Calculated properties

* HfMnCoSn intermetallic in No. 216: DFT (LDA) heat of formation -0.28 eV/atom
* V$_{2}$S$_{3}$ (vanadium(III) sulfide) in No. 167, at 6 GPa: GAM electronic density of states near the Fermi level (within about 0.2 eV) 0.735 states/eV per atom
* lithium calcium neptunium selenide (Li$_{2}$CaNpSe$_{4}$) in No. 10: r2SCAN shifted to the HSE06 gap calculated offset of the absorption onset above the band gap 0.29 eV, energy at which direct absorption first reaches 10 per micrometre 2.70 eV, α at 589 nm (direct transitions only) 0.00 per μm, ideal PCE at 0.5 μm absorber thickness (direct transitions only) 15.3 %
* Y$_{4}$RuZn$_{3}$ intermetallic in No. 123, on the lattice of Y4RuCu3: r2SCAN+rVV10 electronic density of states near the Fermi level (within about 0.2 eV) 0.749 states/eV per atom
* sodium zinc lead antimonide (NaZnPbSb) in No. 216: DFT-PBEsol heat of formation 0.01 eV/atom
* RaBr$_{2}$ (radium bromide) in No. 225: r2SCAN, without spin-orbit coupling, over all directions m$_{e}$* 0.33 m_0
* sarcopside Fe3(PO4)2 in P21/c: r2SCAN+U calculated density 3.91 g/cm^3, ΔE vs. competing phases -26 meV per atom; vs experiment: density 3.94 g/cm³ (sarcopside, calculated from X-ray cell)
* NbO(N$_{2}$H$_{6}$)F$_{5}$·H$_{2}$O in No. 62: hybrid DFT (HSE06) calculated electronic band gap 6.66 eV
* Sc5AlSn3 in P63/mcm: DFT (r2SCAN) product of resistivity and electron mean free path along the least favourable axis 31.4 ×10⁻¹⁶ Ω m²
* amorphous germanium-arsenic-selenium (28 at.% Ge, 15 at.% As and 57 at.% Se): r2SCAN with HSE06's shift (remark: a learned potential made the glass; this method failed a lab check: Tauc gap, between like materials) calculated Tauc gap 1.421 eV
* C1 Hf2 S1 in No. 166: DFT-PBEsol lowest ω$_{opt}$(Γ) (< 0 if imaginary) 137.4 cm⁻¹, ρ$_{ab}$ (phonon-limited, 300 K) 21.55 micro-ohm cm, phonon resistivity ρ$_{ph}$ parallel to c at T = 300 K 122.6 micro-ohm cm, λ$_{ep}$ 0.384, electronic MFP λ$_{e}$ (T = 300 K) 8.096 nm
* MgAgAu4 in C2/m, (110) surface, ending in half a plane of Au over Ag: DFT (r2SCAN) work function Φ 4.48 eV
* RuCu intermetallic in No. 221: optB88-vdW heat of formation 0.46 eV/atom
* Rh3Si5 in P21/c: Boltzmann equation in r2SCAN off-diagonal share of the lattice thermal conductivity at 300 K from r2SCAN Boltzmann transport 5.64 %, average frequency-normalised phonon linewidth at 300 K (Boltzmann transport, r2SCAN) 0.75 %
* Pt1 Se2 Te3 Y6 in No. 12: r2SCAN+rVV10 Te 5p electron count per atom (filled states) 4.6, centroid of the occupied Te 5p PDOS (E$_{F}$ = 0) -4.09 eV, Se 4p electron count per atom (filled states) 4.6, centroid of the occupied Se 4p PDOS (E$_{F}$ = 0) -5.08 eV
* zinc indium rhodium oxide (ZnInRhO$_{4}$) in No. 74: DFT (r2SCAN) bulk modulus divided by modulus of rigidity 2.97, longitudinal sound velocity 6.00 km s⁻¹, transverse elastic wave velocity v$_{t}$ 2.89 km s⁻¹, average elastic wave velocity v$_{m}$ 3.25 km s⁻¹, Debye temperature T$_{D}$ 425 K, theoretical minimum κ$_{L}$ 1.3 W m-1 K-1
* cobalt platinum sulfide (Co$_{2}$PtS$_{4}$) in No. 227, at 300 K: DFT (r2SCAN) (remark: metallic, and in good metals electrons carry most of the heat; the lattice part leaves out scattering by electrons, so may be too high) phononic part of the thermal conductivity 13 W m-1 K-1, lattice thermal conductivity without isotope scattering 13 W m-1 K-1, κ$_{ph}$ with boundary scattering for 100 nm grains 6.7 W m-1 K-1, phonon thermal diffusivity D$_{ph}$ 5.3 mm²/s, C$_{V}$ per unit volume 2.36 MJ/(m³ K), mode-heat-capacity-weighted average anharmonic linewidth as a percentage of frequency 0.65
* Ge4 Se5 Sn1 in No. 71, -2% uniaxial strain along [001]: PET-OMat-S (machine-learned potential) average volume per atom 23.6 A^3/atom
* MgRuZn intermetallic in No. 74: DFT (r2SCAN) Ru 4d contribution to N(E$_{F}$) in states per eV per Ru atom 0.76, Zn 3d contribution to N(E$_{F}$) in states per eV per Zn atom 0.016
* La$_{4}$Pt$_{2}$In$_{5}$ intermetallic in No. 10: DFT (r2SCAN) reflectance at 450 nm 47 %, reflectance at 550 nm 51 %, reflectance at 633 nm 57 %, reflectance at 650 nm 59 %
* orthorhombic palladium disulfide, holes: HSE06+SOC Seebeck coefficient at 300 K and a carrier concentration of 1e+18 cm⁻³ 497 uV/K, Seebeck coefficient at 300 K and a carrier concentration of 1e+19 cm⁻³ 301 uV/K, Seebeck coefficient at 300 K and a carrier concentration of 1e+20 cm⁻³ 124 uV/K, Seebeck coefficient at 300 K and a carrier concentration of 1e+21 cm⁻³ 28 uV/K
* Ag2 Al2 Ge1 O6 in No. 12, holes: HSE06+SOC Seebeck coefficient at 600 K and a carrier concentration of 1e+18 cm⁻³ 720 uV/K, Seebeck coefficient at 600 K and a carrier concentration of 1e+19 cm⁻³ 522 uV/K, Seebeck coefficient at 600 K and a carrier concentration of 1e+20 cm⁻³ 324 uV/K, Seebeck coefficient at 600 K and a carrier concentration of 1e+21 cm⁻³ 132 uV/K
* strontium lanthanum arsenide (SrLa$_{2}$As$_{2}$) in No. 127: r2SCAN+rVV10 heat of formation -1.39 eV/atom
* CrPS3 in Pnma: r2SCAN+rVV10 heat of formation -0.57 eV/atom
* Al1 Ba2 P1 Si1 in No. 11: r2SCAN+rVV10 single-crystal elastic constant C44 21.0 GPa, single-crystal elastic constant C55 13.8 GPa, single-crystal elastic constant C66 14.3 GPa, single-crystal elastic constant C15 -3.6 GPa, single-crystal elastic constant C25 -2.6 GPa, single-crystal elastic constant C35 6.6 GPa
* langasite-type Ba$_{3}$Zn$_{3}$(TeO$_{6}$)(PO$_{4}$)$_{2}$, at 300 K: DFT (r2SCAN) a-axis phonon thermal conductivity κ$_{ph}$ 1.3 W m-1 K-1, lattice thermal conductivity along [010] 1.3 W m-1 K-1, lattice thermal conductivity along the c axis 2.2 W m-1 K-1
* Br2 Hg3 Sb2 in No. 2: DFT (LDA) calculated electronic band gap 0.00 eV
* Fe2Pd8Pt in Immm: DFT (r2SCAN) N(E$_{F}$) including spin-orbit coupling 0.56 per eV per atom
* amorphous SiC$_{0.065}$N$_{0.234}$ (mass density 2.630 g cm⁻³): r2SCAN+rVV10 (remark: a learned potential made the glass; this method failed its lab check; its conductivities tend to be low) thermal conductivity at 100 K from Allen-Feldman theory 0.442 W m-1 K-1, thermal conductivity at 150 K from Allen-Feldman theory 0.616 W m-1 K-1, thermal conductivity at 200 K from Allen-Feldman theory 0.723 W m-1 K-1, thermal conductivity at 250 K from Allen-Feldman theory 0.789 W m-1 K-1, thermal conductivity at 400 K from Allen-Feldman theory 0.882 W m-1 K-1, thermal conductivity at 500 K from Allen-Feldman theory 0.908 W m-1 K-1
* As2 K2 S6 Sn1 in No. 147: r2SCAN+rVV10 single-crystal elastic constant C15 2.4 GPa
* Cl12 Fe1 Rb4 Sb1 in No. 123: r2SCAN+U+rVV10 Rb 4p electron count per atom (filled states) 6.0, DOS-weighted average of E − E$_{VBM}$ over occupied Rb 4p states -9.06 eV, Fe 3d electron count per atom (filled states) 5.8, DOS-weighted average of E − E$_{VBM}$ over occupied Fe 3d states -5.67 eV, Sb 5s electron count per atom (filled states) 1.3, DOS-weighted average of E − E$_{VBM}$ over occupied Sb 5s states -11.41 eV
* Nb$_{6}$AlGa intermetallic in No. 115: SevenNet-0 (machine-learned potential) (remark: without LO-TO splitting) top zone-centre optical mode 254 cm⁻¹